DFT results

* lanthanum niobium vanadium oxide (LaNbVO6) (C2): r2SCAN+U electron band mass 17.00 m_e
* magnesium mercury telluride (MgHg6Te7) (R3m): HISS electron band mass 0.04 m_e